DFT results

compound	symmetry	method	DOS at the Fermi level (SOC included) [per eV per atom]
CaSn	Cmcm	r2SCAN meta-GGA	0.41